Calculated properties

Crystal	Symmetry	Method	Remark	Result
Sc2HfN3	I4/mmm	LAK	-	volume of the unit cell 419.0 Å³; number of formula units Z 6
Ni7PdGe4Si4	Pm, #6	PET-MAD-S 1.6 (machine-learned potential)	-	conventional cell volume 208.0 Å³; number of formula units Z 1; volume per atom 13.00 Å³
ZrHfC2O8	I-4m2, #119	PBEsol	-	cell volume V 221.8 Å³; number of atoms in the cell 24
InLaCa2S4	P2/m, #10	PET-OMat-S (machine-learned potential)	-	unit-cell volume 206.1 Å³; number of formula units Z 1
Bi4Tl15K	P4/mmm, #123	r2SCAN+rVV10	-	unit cell volume 608.2 Å³; number of formula units Z 1; volume per atom 30.41 Å³
CeOS	F-43m, #216	CHGNet 0.3.0 (machine-learned potential)	-	unit-cell volume 228.3 Å³; number of formula units Z 4
wurtzite cadmium(II) selenide	-	PBE	-	unit cell volume (Z = 2) 118.5 Å³
B2 cobalt monoaluminide	-	PBEsol	-	volume of the unit cell (Z = 1) 22.49 Å³
V3MoO8	C2/m, #12	LDA	doubtful	volume of the conventional unit cell 231.7 Å³; number of formula units Z 2
GeSiO4	I4_1md, #109	MACE-MPA-0+D3(BJ) (machine-learned potential)	-	unit cell volume 209.5 Å³; number of atoms in the cell 24
MgBePH	P3m1	PBEsol	-	conventional cell volume 47.10 Å³; number of formula units Z 1; volume per atom 11.78 Å³
YNiP2	I-4m2	PBEsol	-	conventional cell volume (8 atoms) 129.2 Å³
SnSi3	P3m1	LDA	-	conventional cell volume 91.12 Å³; number of atoms in the cell 4
beryllium dibromide	Pmc2_1, #26	rev-vdW-DF2	-	unit cell volume 145.7 Å³; number of formula units Z 2
Li6SbO5I	F-43m, #216	r2SCAN+D3(BJ)-ATM	-	unit cell volume 660.2 Å³; number of atoms in the cell 52
Sn3Y4Si5	C2, #5	PBEsol	-	unit cell volume 535.9 Å³; number of formula units Z 2
gray antimony (Sb)	-	PBE+D3(BJ)	-	cell volume V (hexagonal axes, 6 atoms) 177.9 Å³
Heusler SnNi2U	-	PBEsol	-	cell volume V (Z = 4) 259.5 Å³
Sr2Ba2As2O	I4/mmm, #139	r2SCAN+rVV10	-	volume of the unit cell (14 atoms) 409.9 Å³
rutile titania	-	PBEsol	-	unit cell volume 62.06 Å³; number of atoms in the cell 6
hafnium dioxide	I4/mmm, #139	r²SCAN	-	volume of the conventional unit cell 519.4 Å³; number of atoms in the cell 24; volume per atom 21.64 Å³
linnaeite (cobalt(II,III) sulfide)	-	r²SCAN	-	volume of the unit cell 842.8 Å³; number of formula units Z 8; volume per atom 15.05 Å³
alpha-germanium(IV) nitride	-	PBEsol	-	conventional cell volume 348.2 Å³; number of formula units Z 4
ZrSiBr2F6	P-42_1m, #113	r²SCAN	-	unit cell volume 525.0 Å³; number of atoms in the cell 20; volume per atom 26.25 Å³
In6PAs4Sb	P3m1, #156	GFN1-xTB (tight binding)	-	unit cell volume 345.3 Å³; number of atoms in the cell 12
PdSc6C4	Cmcm, #63	r²SCAN	-	unit cell volume 661.3 Å³; number of atoms in the cell 44; volume per atom 15.03 Å³
Al3PtZr3Si2	P-62m, #189	PET-OMat-S (machine-learned potential)	-	volume of the conventional unit cell (9 atoms) 154.9 Å³
silver(I) telluride	Cmcm, #63	PBEsol	-	unit cell volume 299.7 Å³; number of atoms in the cell 12; volume per atom 24.98 Å³
InMg2NaSe4	I-42m, #121	HSE06	-	unit cell volume (Z = 2) 454.5 Å³
AlY2BN4	Cm, #8	PBE	-	unit cell volume (Z = 2) 214.4 Å³
Ga2AgPt3	P4/mmm, #123	PET-OMAD-S (machine-learned potential)	-	cell volume 89.54 Å³; number of atoms in the cell 6
CsF2	I4/mmm	HSE06	-	conventional cell volume (6 atoms) 131.4 Å³